DFT results

Within r2SCAN, Ca2InBiN [P4/mmm] is found to have a volume-specific absorption cross-section σ_abs/V of a small sphere in H₂O (400–700 nm) of 14 μm²/μm³ and a volume-specific absorption cross-section σ_abs/V of a small sphere in H₂O (700–1350 nm) of 6.0 μm²/μm³. Within r2SCAN, orthorhombic Sc2SiAs [Cmcm] is found to have a volume-specific absorption cross-section σ_abs/V of a small sphere in H₂O (400–700 nm) of 12 μm²/μm³ and a volume-specific absorption cross-section σ_abs/V of a small sphere in H₂O (700–1350 nm) of 5.7 μm²/μm³.